DFT results

Li2ThBi2 (space group P-3m1, #164), under an applied pressure of 3 GPa; PBEsol; theoretical minimum vertical band gap 0.757 eV
Ag2CuSnSe4(001) surface (space group I-4, #82), outermost layer half a plane of Se, subsurface AgCu and, on the other side, outermost layer half a plane of Se, subsurface AgSn; r2SCAN+rVV10; mean surface excess energy per unit area 0.64 J m⁻²; half the trace of the mean surface stress tensor (tensile positive) 0.4 N/m
LaBi3 (space group I4/mmm); r2SCAN+rVV10; modulus of elasticity in shear 11.5 GPa; modulus of elasticity in tension 32.4 GPa; Poisson ratio 0.41; theoretical density 10.2 g cm⁻³; K 55.7 GPa; A_U 11
Au2TiF6 (space group P-31m, #162); PET-MAD-S 1.6+D3(BJ) (machine-learned potential) (remark: doubtful: the cell is unstable against strain in DFT); bulk elastic modulus 85 GPa